## MoN(11-20) grown on RbTmO2(0001)
r2SCAN+rVV10 results
remark: this method failed a lab check: work of separation
interface separation energy: 0.43 J m-2

## PrScO3(001) grown on CuGaSe2(110), fit 2
r2SCAN+rVV10 results
interface separation energy: 1.12 J m-2
shortest film–substrate distance: 1.87 Å
dipole potential step across the interface: -0.829 eV

## LiF(001)/Nb(110) interface
r2SCAN+rVV10 results
remark: this method failed a lab check: a work of adhesion's change between two substrates
work of interfacial separation per unit area: 0.35 J m-2
adhesion energy W_ad (capped at twice the metal's surface energy): 0.35 J m-2
contact angle: 149 degrees

## NiSb2(010) grown on Mo3Te4(10-11)
r2SCAN+rVV10 results
interface separation energy: 0.69 J m-2
shortest film–substrate distance: 2.65 Å
CPD: -0.13 eV